First-principles data

When InHgCsCl$_{6}$ (P312, No. 149) is calculated with HSE06 hybrid DFT, the unit cell volume (9 atoms) is 314.3 Å³ and the volume per atom is 34.92 Å³.

We ran DFT (PBEsol) on RuZrLiAs (F$\bar{4}$3m, No. 216) and found that its unit cell volume is 234.3 Å³ and its number of atoms in the cell is 16.

When Co4Al3Ge (P4/mmm) is calculated with HSE06 hybrid DFT (remark: doubtful), the unit cell volume is 92.17 Å³, the number of atoms in the cell is 8 and the volume per atom is 11.52 Å³.

We ran r2SCAN meta-GGA on TiNb2Sb (P42/mmc) and found that its unit cell volume (8 atoms) is 145.3 Å³.

We ran r2SCAN+rVV10 on IrCoNa$_{2}$S$_{4}$ (R$\bar{3}$m, No. 166) and found that its unit cell volume (hexagonal axes, Z = 3) is 403.7 Å³.

When Ni$_{3}$Ti$_{3}$SiGe$_{2}$ (P$\bar{6}$2m, No. 189) is calculated with PET-OMat-S (machine-learned potential), the unit cell volume is 123.0 Å³ and the number of formula units Z is 1.

When ZnCu$_{2}$SiSe$_{2}$Te$_{2}$ (Fmm2, No. 42) is calculated with r2SCAN meta-GGA, the unit cell volume (Z = 4) is 761.8 Å³.

We ran r2SCAN+rVV10 on Ba2HgCdTe4 (P21/m) and found that its unit cell volume is 584.5 Å³ and its number of formula units Z is 2.

We ran HSE06 hybrid DFT on Cu2ZnTiS4 (I-4) and found that its unit cell volume is 308.0 Å³ and its number of formula units Z is 2.

When rock salt potassium fluoride is calculated with rSCAN, the unit cell volume (8 atoms) is 148.2 Å³ and the volume per atom is 18.53 Å³.

When SnPtSc (P6$_{3}$mc, No. 186) is calculated with r2SCAN meta-GGA, the unit cell volume is 120.9 Å³ and the number of formula units Z is 2.

When ZnCdS$_{2}$ (P$\bar{4}$m2, No. 115) is calculated with PET-OMat-S (machine-learned potential), the unit cell volume is 92.08 Å³, the number of formula units Z is 1 and the volume per atom is 23.02 Å³.